Computed values

PBEsol gives Rb4AuBr3 in Cmmm a lowest zone-center optical phonon frequency (negative if imaginary) of 26.37 1/cm, an average high-frequency dielectric constant of 2.862 and a directionally averaged long-wavelength refractive index of 1.692.